Calculated properties

When Cs2TiPCl (P-6m2) is calculated with DFT (LDA) (remark: another spin order may be lower), the magnetic moment is 1.77 μB/formula unit.

We ran HSEsol on CuFeSe2 (P-4m2) and found that its magnetic moment is 0.00 μB per formula unit.

We ran r²SCAN+SOC on Fe3Zn (Pm-3m) and found that its magnetic moment per formula unit is 7.81 μB.

When Pd5Te2 (C2/m) is calculated with r²SCAN+rVV10, the total magnetic moment is 0.00 μB/formula unit.

We ran DFT (r2SCAN) on MnPdCuGa (F-43m) and found that its magnetic moment per formula unit is 4.2 μB.

When BaW2O6 (C2/m) is calculated with r²SCAN+U, the magnetic moment per formula unit is 2.00 μB.

We ran DFT (r2SCAN) on PuRuB2 (Pnma) and found that its net moment is 4.29 μB/formula unit.

We ran DFT (r2SCAN) on LaGaO3 (P4/mbm) and found that its net moment per formula unit is 0.00 μB.